compound  space group  method  remark  result
Ta2Mo4RuIr  #47  PBEsol  -  unit cell volume 124.6 Å³; number of atoms in the cell 8
rutile FeF2  P42/mnm  PBE+U  -  volume of the conventional unit cell (6 atoms) 77.28 Å³
La2ScAlO6  #187  SevenNet-0 (machine-learned potential)  -  cell volume 178.0 Å³; number of atoms in the cell 10
NaLiBeGeSe4  #82  vdW-DF3-opt2  -  volume of the conventional unit cell 364.3 Å³; number of atoms in the cell 16
In3Ga3AlAs7  R3m  PBE  -  unit cell volume (hexagonal axes) 1101 Å³; number of atoms in the cell 42
SbTe3  R3m  PBE+D3  -  volume of the conventional unit cell (hexagonal axes, 12 atoms) 381.4 Å³
BaMg6Ag2  #123  r2SCAN  -  volume of the conventional unit cell (9 atoms) 224.0 Å³; volume per atom 24.89 Å³
YTaO4  #115  PBE  -  unit cell volume 69.82 Å³; number of formula units Z 1
KBaSb  #129  HSE06  -  unit-cell volume (Z = 2) 299.1 Å³
InRuAs  #189  r2SCAN  -  unit-cell volume 157.3 Å³; number of formula units Z 3
Mg2Al2Se5  #5  r²SCAN+rVV10  -  volume of the unit cell 915.1 Å³; number of formula units Z 4
Be4SbAsN6  #8  HSE06  -  unit cell volume 217.6 Å³; number of atoms in the cell 24
BaSnZr2O6  P4/mmm  PBEsol  -  cell volume (10 atoms) 144.1 Å³
Sc2C  P63mc  BEEF-vdW  -  conventional cell volume (6 atoms) 107.2 Å³
IrInF6  #166  optPBE-vdW  doubtful: it relaxed to a cell whose proportions differ from the given one's by over 8%  cell volume (hexagonal axes) 415.0 Å³; number of formula units Z 3; volume per atom 17.29 Å³
Sr3SnNb8O24  P-1  r2SCAN  -  unit cell volume 956.2 Å³; number of atoms in the cell 72